{"formula": "Ti2V6AgO13 (titanium vanadium silver oxide)", "sg": "No. 1", "xc": "PBE+U", "remark": "another spin order may be lower", "magnetic moment per formula unit [μB]": 9.00}
{"formula": "zinc-blende BeS", "sg": "No. 216", "xc": "DFT-HSE06", "total spin moment per formula unit [μB]": 0.00}
{"formula": "DyTiO3Cl", "sg": "No. 12", "xc": "DFT-r2SCAN", "remark": "4f moments left out", "magnetic moment [μB per formula unit]": 0.00}
{"formula": "Rb2PtH4 (rubidium platinum hydride)", "sg": "No. 139", "xc": "DFT-r2SCAN", "magnetic moment [μB/formula unit]": 0.00}